DFT results

Task: estimate the r2SCAN result for AgInW2O8 (P2/c) (T = 600 K).
Answer: upper cut-off frequency enclosing 50% of the integrated spectral thermal conductivity κ(ω) 54 cm-1 and upper cut-off frequency enclosing 90% of the integrated spectral thermal conductivity κ(ω) 404 cm-1

Task: estimate the r2SCAN result for Rb2HfF6 (P-3m1).
Answer: number of electrons in occupied 4p states per Rb atom 6.0, occupied Rb 4p band center relative to the valence band maximum -6.25 eV, number of electrons in occupied 5d states per Hf atom 1.5, occupied Hf 5d band center relative to the valence band maximum -1.91 eV, number of electrons in occupied 2p states per F atom 5.6 and occupied F 2p band center relative to the valence band maximum -0.91 eV

Q: What does r2SCAN with HSE06 band edges give for O-site N (N_O) in Ba3W2O9 (R-3c) (36f (-0.0, 0.16, 0.09)) (remark: further charges may be stable)?
A: The (3+/+) thermodynamic transition level above the valence band edge is 1.59 eV, the (3+/+) thermodynamic transition level below the conduction band edge is 3.42 eV, the (+/−) thermodynamic transition level above the valence band edge is 1.78 eV and the (+/−) thermodynamic transition level below the conduction band edge is 3.23 eV.

Task: estimate the r2SCAN+rVV10 result for LiTiO2 (I4_1/amd) (remark: the magnetic order is undecided).
Answer: maximum on-site magnetic moment 0.26 μ_B, saturation magnetic polarisation J_s 0.00 T, Fermi-level spin polarization magnitude 0.00 % and energy by which FM order is favored over the best competing order -3 meV per magnetic atom

Task: estimate the r2SCAN result for Zr6Ga2C (P21/c).
Answer: Fermi-level density of states 0.79 per eV per atom

Task: estimate the r2SCAN+rVV10 with HSE06 band edges result for an orthorhombic Sr2GeSe4 (100)/tetragonal Cu2CdSiTe4 (110) stack.
Answer: E_v(film) - E_v(substrate) -0.48 eV and E_c(film) - E_c(substrate) 1.02 eV

Task: estimate the HSE06 result for interstitial O next to interstitial O in β-Si3N4 (P63/m) (remark: O_i–O_i(-4) may not be converged; O_i–O_i can rearrange into a lower defect).
Answer: (2−/4−) thermodynamic transition level above the valence band edge 3.99 eV and (2−/4−) thermodynamic transition level below the conduction band edge 1.78 eV

Q: What does r2SCAN+rVV10 give for Ba4AsI2Cl (P2/m)?
A: The R at λ = 450 nm is 14 %, the R at λ = 550 nm is 12 %, the R at λ = 633 nm is 4 % and the R at λ = 650 nm is 3 %.